First-principles data

r2SCAN+rVV10, from the Fermi surface predicts that NdRu2Ir2B4 (P-4, tetragonal) has an average plasma frequency of 2.60 eV.
r²SCAN gives HfSnS3 (Pnma) a mass density of 5.29 g cm⁻³, a signed distance to the hull of all other phases (positive above) of -15 meV/atom and an energy of cohesion of 4.99 eV atom⁻¹. When it is measured, the density is 5.578 g/cm³ (orthorhombic, calculated from X-ray cell).